According to the Bethe-Salpeter equation (on r²SCAN's bands), Li2SeO4 (P21/c) has a binding energy of the lowest singlet exciton by the Bethe-Salpeter equation of 1.284 eV, a height of the lowest singlet exciton above the lowest triplet of 236.5 meV, a best-polarised oscillator strength of the first bright exciton of 0.3 per nm³, a total oscillator strength of the first bright exciton of 0.12 per nm³, a separation of the lowest singlet from the first that isn't dark of 144 meV and a height of the first bright exciton above the lowest singlet of 632 meV.